First-principles data

According to DFT-r2SCAN, Cs2SmReN4 [Pc] has a ΔE_f of -0.8 eV per atom.
At the r2SCAN+U level, Mg2VO3 [C2/m] shows a ΔE_f of -2.7 eV per atom.